When ZnS in P3m1 (+2% biaxial strain in the (10-10) plane, other dimensions held) is calculated with HSE06 hybrid DFT, the average nearest-neighbor distance ⟨d_NN⟩ is 2.372 angstrom, the shortest center-to-vertex distance in the Zn coordination polyhedron is 2.371 angstrom and the longest Zn–neighbour distance in the first coordination sphere is 2.391 angstrom.
We ran r2SCAN meta-GGA on PdHf in P4/nmm (+3% biaxial strain in the (110) plane, other dimensions held) and found that its average nearest-neighbor distance ⟨d_NN⟩ is 2.755 angstrom, its shortest center-to-vertex distance in the Hf coordination polyhedron is 2.755 angstrom and its longest Hf–neighbour distance in the first coordination sphere is 3.453 angstrom.
When the lutetium orthovanadate (001) surface in P2/c (5.1 Å film) is calculated with DFT (PBEsol), the average nearest-neighbor distance ⟨d_NN⟩ is 1.802 angstrom, the separation of the film's two opposite outermost atomic planes is 4.459 angstrom and the shortest nearest-neighbor distance is 1.688 angstrom.
When Al₃Pd₂Y in P6/mmm (on the lattice of UPd2Al3) is calculated with DFT (PBEsol), the average nearest-neighbor distance ⟨d_NN⟩ is 2.674 angstrom and the mean Y-site bond distance (CN = 18) is 3.278 angstrom.
We ran HSE06 hybrid DFT on the CuLaO₃ (010) surface in Pbcm (12.6 Å film) and found that its average nearest-neighbor distance ⟨d_NN⟩ is 1.936 angstrom, its separation of the film's two opposite outermost atomic planes is 10.53 angstrom and its shortest nearest-neighbor distance is 1.790 angstrom.
When SnPb₄S₅ in R-3m (on the lattice of Pb4SnSe5) is calculated with HSE06 hybrid DFT, the average nearest-neighbor distance ⟨d_NN⟩ is 3.065 angstrom and the mean S-site bond distance (CN = 6) is 3.071 angstrom.
When the triclinic copper tungstate (100) surface (9.3 Å film) is calculated with r2SCAN meta-GGA (remark: not the ground state), the average nearest-neighbor distance ⟨d_NN⟩ is 1.792 angstrom, the separation of the film's two opposite outermost atomic planes is 9.537 angstrom and the shortest nearest-neighbor distance is 1.719 angstrom.
We ran r2SCAN meta-GGA on the Pd₆Ca₂Sb (001) surface in C2/m (12.1 Å film) and found that its average nearest-neighbor distance ⟨d_NN⟩ is 2.664 angstrom, its separation of the film's two opposite outermost atomic planes is 9.881 angstrom and its shortest nearest-neighbor distance is 2.555 angstrom.